First-principles data

When F on O's site in PbSb2O6-type CaSb2O6 (P-31m) is calculated with r2SCAN with HSE06 band edges (remark: further charges may be stable), the number of singly occupied orbitals in the +1 charge state is 0.00 and the number of singly occupied orbitals in the 0 charge state is 1.
We ran r2SCAN with HSE06 band edges on Cd_S in Mg₂CdS₃ (Fdd2, No. 43) (Wyckoff site 16b, x = 0.0, y = 0.25, z = 0.37) (remark: further charges may be stable) and found that its number of singly occupied orbitals in the +2 charge state is 0.00, its number of singly occupied orbitals in the +1 charge state is 1 and its number of singly occupied orbitals in the 0 charge state is 0.00.
When Zr_Lu in SrLuCuS₃ (Cmcm, No. 63) is calculated with r2SCAN with HSE06 band edges (remark: further charges may be stable), the number of singly occupied orbitals in the +1 charge state is 0.00 and the number of singly occupied orbitals in the 0 charge state is 1.
When Liᵢ in Cs₂SO₄ (Pnma, No. 62) is calculated with r2SCAN with HSE06 band edges (remark: further charges may be stable), the number of singly occupied orbitals in the +1 charge state is 0.00 and the number of singly occupied orbitals in the 0 charge state is 1.
We ran r2SCAN with HSE06 band edges on Li_Cd in Cd₃(AsO₄)₂ (P2₁/c, No. 14) (4e (0.36, 0.69, 0.63)) (remark: further charges may be stable) and found that its number of singly occupied orbitals in the 0 charge state is 1 and its number of singly occupied orbitals in the -1 charge state is 0.00.
When N_O in double perovskite Sr₂YSbO₆ (4e (0.27, 0.7, 0.04)) is calculated with r2SCAN with HSE06 band edges, the number of singly occupied orbitals in the +1 charge state is 2, the number of singly occupied orbitals in the 0 charge state is 1 and the number of singly occupied orbitals in the -1 charge state is 0.00.
We ran r2SCAN with HSE06 band edges on Si on Se's site in Mg2SiSe4 (Pnma) (site 8d at 0.17 0.52 0.25) (remark: further charges may be stable) and found that its number of singly occupied orbitals in the +4 charge state is 0.00, its number of singly occupied orbitals in the +2 charge state is 0.00, its number of singly occupied orbitals in the +1 charge state is 1, its number of singly occupied orbitals in the 0 charge state is 0.00, its number of singly occupied orbitals in the -1 charge state is 1 and its number of singly occupied orbitals in the -2 charge state is 0.00.
We ran r2SCAN with HSE06 band edges on N_O in CaSc₂O₄ (Fd-3m, No. 227) (remark: further charges may be stable) and found that its number of singly occupied orbitals in the +2 charge state is 1, its number of singly occupied orbitals in the 0 charge state is 1 and its number of singly occupied orbitals in the -1 charge state is 0.00.
We ran r2SCAN with HSE06 band edges on Kᵢ in KAgO (I4/mmm, No. 139) and found that its number of singly occupied orbitals in the +1 charge state is 0.00 and its number of singly occupied orbitals in the 0 charge state is 1.
When Li on Sr's site in Sr2NF (Fd-3m) is calculated with r2SCAN with HSE06 band edges (remark: further charges may be stable), the number of singly occupied orbitals in the 0 charge state is 1 and the number of singly occupied orbitals in the -1 charge state is 0.00.
We ran r2SCAN+rVV10 with HSE06 band edges on Cl_Se in Mg₂P₂Se₆ (R-3, No. 148) and found that its number of singly occupied orbitals in the +1 charge state is 0.00, its number of singly occupied orbitals in the 0 charge state is 1 and its number of singly occupied orbitals in the -1 charge state is 0.00.
When V_Zn in defect chalcopyrite ZnGa₂S₄ (I-4, No. 82) is calculated with r2SCAN with HSE06 band edges (remark: further charges may be stable), the number of singly occupied orbitals in the +4 charge state is 0.00, the number of singly occupied orbitals in the +3 charge state is 1, the number of singly occupied orbitals in the +2 charge state is 0.00, the number of singly occupied orbitals in the +1 charge state is 1, the number of singly occupied orbitals in the 0 charge state is 2 and the number of singly occupied orbitals in the -1 charge state is 1.
When In_Sn in Ba₁₃Sn₈Si₆As₂₂ (I-42m, No. 121) is calculated with r2SCAN+rVV10 with HSE06 band edges (remark: further charges may be stable), the number of singly occupied orbitals in the 0 charge state is 1 and the number of singly occupied orbitals in the -1 charge state is 0.00.
When Hᵢ in α-MoO₃ (Pnma, No. 62) is calculated with r2SCAN+rVV10 with HSE06 band edges (remark: further charges may be stable), the number of singly occupied orbitals in the +1 charge state is 0.00 and the number of singly occupied orbitals in the 0 charge state is 1.
When V_Al in AgCd₂AlS₄ (I-42m, No. 121) is calculated with r2SCAN with HSE06 band edges (remark: further charges may be stable), the number of singly occupied orbitals in the +3 charge state is 0.00, the number of singly occupied orbitals in the +2 charge state is 1, the number of singly occupied orbitals in the +1 charge state is 0.00, the number of singly occupied orbitals in the 0 charge state is 1, the number of singly occupied orbitals in the -1 charge state is 0.00 and the number of singly occupied orbitals in the -2 charge state is 1.
We ran r2SCAN+rVV10 with HSE06 band edges on Ga_Ge in alpha-GeSe (Pnma, No. 62) and found that its number of singly occupied orbitals in the +1 charge state is 0.00, its number of singly occupied orbitals in the 0 charge state is 1 and its number of singly occupied orbitals in the -1 charge state is 0.00.
We ran r2SCAN with HSE06 band edges on Se_Zn in MgZn₃Se₄ (I-42m, No. 121) (Wyckoff site 2b, x = 0, y = 0, z = 0.5) and found that its number of singly occupied orbitals in the +2 charge state is 0.00, its number of singly occupied orbitals in the +1 charge state is 1, its number of singly occupied orbitals in the 0 charge state is 0.00, its number of singly occupied orbitals in the -1 charge state is 1 and its number of singly occupied orbitals in the -2 charge state is 0.00.
We ran r2SCAN+rVV10 with HSE06 band edges on Teᵢ in MgCd₃Te₄ (P-43m, No. 215) and found that its number of singly occupied orbitals in the +2 charge state is 0.00, its number of singly occupied orbitals in the +1 charge state is 1 and its number of singly occupied orbitals in the 0 charge state is 0.00.
When Si on N's site in Sn2O(CN2) (Pccn) is calculated with r2SCAN with HSE06 band edges, the number of singly occupied orbitals in the +3 charge state is 0.00, the number of singly occupied orbitals in the +2 charge state is 1, the number of singly occupied orbitals in the +1 charge state is 0.00 and the number of singly occupied orbitals in the -1 charge state is 0.00.
When N_O in Zn₂MoO₄(TeO₃) (P2₁, No. 4) (site at 0.5 0.11 0.73, multiplicity 2, Wyckoff letter a) is calculated with r2SCAN with HSE06 band edges, the number of singly occupied orbitals in the +3 charge state is 0.00, the number of singly occupied orbitals in the +2 charge state is 1, the number of singly occupied orbitals in the +1 charge state is 0.00, the number of singly occupied orbitals in the 0 charge state is 1 and the number of singly occupied orbitals in the -1 charge state is 0.00.
When O_P in chalcopyrite MgGeP₂ is calculated with r2SCAN with HSE06 band edges, the number of singly occupied orbitals in the +1 charge state is 0.00, the number of singly occupied orbitals in the 0 charge state is 1 and the number of singly occupied orbitals in the -1 charge state is 0.00.
When Y_Sr in SrY₂Si₃O₁₀ (P-1, No. 2) is calculated with r2SCAN with HSE06 band edges, the number of singly occupied orbitals in the +1 charge state is 0.00, the number of singly occupied orbitals in the 0 charge state is 1, the number of singly occupied orbitals in the -1 charge state is 0.00, the number of singly occupied orbitals in the -2 charge state is 1 and the number of singly occupied orbitals in the -3 charge state is 0.00.
When Si_Ga in Sr₂GaNbO₆ (I4/m, No. 87) is calculated with r2SCAN with HSE06 band edges (remark: further charges may be stable), the number of singly occupied orbitals in the +1 charge state is 0.00 and the number of singly occupied orbitals in the 0 charge state is 1.
When P_Si in thortveitite-type Sc₂Si₂O₇ is calculated with r2SCAN with HSE06 band edges, the number of singly occupied orbitals in the +1 charge state is 0.00, the number of singly occupied orbitals in the 0 charge state is 1 and the number of singly occupied orbitals in the -1 charge state is 0.00.